Task: estimate the hybrid DFT (HSE06) result for CuBiO2 in C2/m.
Answer: V/N 17.7 Å^3/atom

Q: What does DFT (r2SCAN) give for hexagonal ZrO?
A: The ΔEf is -2.90 eV atom⁻¹.

Task: estimate the r2SCAN+U+rVV10 result for Mn₃Sb₂O₄I₄ in Cmce.
Answer: minimum antimony–oxygen bond distance d_min 1.95 Å, minimum manganese–oxygen bond distance d_min 2.00 Å and minimum manganese–iodine bond distance d_min 2.90 Å

Q: What does hybrid DFT (HSE06) give for In₄PAsSb₂ in P4̄2m?
A: The calculated minimum direct band gap is 0.197 eV.

Q: What does r2SCAN+rVV10 give for CrPHS in R3m?
A: The electron effective mass is 1.20 m0.

Q: What does DFT (r2SCAN) give for Pd₄AgAu in P2/c?
A: The ρ × λ (worst axis) is 13.9 ×10⁻¹⁶ Ω m² and the degree of spin polarization of the current is 27 %.

Q: What does DFT (r2SCAN) give for CaSiTeO₆(0001) in P312 (top layer half a plane of Ca, then 3 O, from the bulk band edges)?
A: The surface electron affinity χ is 0.79 eV.

Q: What does DFT (r2SCAN) give for skutterudite Ge₃Ir₂Se₃?
A: The bulk elastic modulus is 120 GPa.